Calculated properties

r2SCAN+rVV10 gives Rb2GeS3 (space group No. 12) a single-axis rms displacement u_rms (Rb, 0 K) of 0.057 Å, a single-axis rms displacement u_rms (Ge, 0 K) of 0.046 Å and a single-axis rms displacement u_rms (S, 0 K) of 0.063 Å.
r2SCAN+rVV10 predicts that NiPSe3 (space group C2/m) has a single-axis rms displacement u_rms (Ni, 0 K) of 0.047 Å, a single-axis rms displacement u_rms (P, 0 K) of 0.046 Å and a single-axis rms displacement u_rms (Se, 0 K) of 0.043 Å.
r2SCAN gives LiSrN (space group No. 131) a single-axis rms displacement u_rms (Li, 0 K) of 0.085 Å, a single-axis rms displacement u_rms (Sr, 0 K) of 0.041 Å and a single-axis rms displacement u_rms (N, 0 K) of 0.065 Å.
r2SCAN predicts that Hf5Te4 (space group I4/m) has a single-axis rms displacement u_rms (Hf, 0 K) of 0.032 Å and a single-axis rms displacement u_rms (Te, 0 K) of 0.035 Å.